crystal	space group	method	result
CuNb8Si2S16F6	R3m, rhombohedral	vdW-DF3-opt2	exfoliation energy 7.5 meV/Å²
nickel phosphorus trisulfide	C2/m, monoclinic	r²SCAN+rVV10	exfoliation energy 18.1 meV/Å²; exfoliation energy 53 meV/atom; layer ionisation energy 6.28 eV; layer electron affinity 4.59 eV
GdBiTe3	R-3m	r²SCAN+rVV10	exfoliation energy 17.0 meV/Å²; exfoliation energy without the dispersion term 3.63 meV/Å²
NaU2O2Br6	Immm, orthorhombic	r²SCAN+rVV10	exfoliation energy 12.4 meV/Å²; exfoliation energy 55 meV/atom; layer ionisation energy 5.99 eV; layer electron affinity 5.47 eV
Ba2AuGa	R3m, rhombohedral	r²SCAN+rVV10	exfoliation energy 26.7 meV/Å²; exfoliation energy 124 meV/atom; layer states at Fermi level 0.16 per eV per atom; layer band overlap 0.24 eV; layer work function 2.43 eV
Ba2S	P4/nmm	r²SCAN+rVV10	exfoliation energy 42.3 meV/Å²; exfoliation energy 144 meV/atom; layer states at Fermi level 0.83 per eV per atom; layer work function 2.26 eV; layer thickness between outermost nuclei 9.34 Å
AcH2I	P-3m1	r²SCAN+rVV10	exfoliation energy 13.0 meV/Å²; exfoliation energy 26 meV/atom; exfoliation energy from a better stacking 13.3 meV/Å²
TiNb2Se6	C2/m, monoclinic	r²SCAN+rVV10	exfoliation energy 24.3 meV/Å²; exfoliation energy 86 meV/atom; exfoliation energy from a better stacking 24.6 meV/Å²; layer states at Fermi level 0.55 per eV per atom; layer work function 5.18 eV
SnSeS	Pmn21, orthorhombic	r²SCAN+rVV10	exfoliation energy 16.4 meV/Å²; exfoliation energy 66 meV/atom; layer ionisation energy 6.49 eV
titanium trisulfide	P21/m, monoclinic	r²SCAN+rVV10	exfoliation energy 22.7 meV/Å²
TaTeSe	P21/m, monoclinic	r²SCAN+rVV10	exfoliation energy 22.4 meV/Å²; exfoliation energy 84 meV/atom; exfoliation energy from a better stacking 23.5 meV/Å²; layer states at Fermi level 0.66 per eV per atom; layer work function 4.58 eV
antimony oxysulfide	C2/m, monoclinic	r²SCAN+rVV10	exfoliation energy 24.4 meV/Å²; exfoliation energy 100 meV/atom; layer ionisation energy 5.59 eV
MnNbSe5	P21/m, monoclinic	r²SCAN+rVV10	exfoliation energy 24.94 meV/Å²
CdI2-type iridium ditelluride	-	r²SCAN+rVV10	exfoliation energy 47.7 meV/Å²; exfoliation energy without the dispersion term 26.93 meV/Å²
C11H9CeN2O7	P-1, triclinic	r²SCAN+rVV10	exfoliation energy 20.1 meV/Å²; exfoliation energy 24 meV/atom; layer ionisation energy 3.24 eV; layer electron affinity 2.38 eV
yttrium tritelluride	Cmcm, orthorhombic	r²SCAN+rVV10	exfoliation energy 23.5 meV/Å²; exfoliation energy without the dispersion term 5.89 meV/Å²
palladium diselenide	P21/c, monoclinic	r²SCAN+rVV10	exfoliation energy 26.7 meV/Å²; exfoliation energy 150 meV/atom; layer ionisation energy 5.61 eV; layer electron affinity 4.00 eV
ZnNi2O3(O2)	Pmmn	r²SCAN+U+rVV10	exfoliation energy 19.9 meV/Å²; exfoliation energy 49 meV/atom; exfoliation energy without relaxing the layer 25.0 meV/Å²; exfoliation energy from a better stacking 46.9 meV/Å²; layer states at Fermi level 0.32 per eV per atom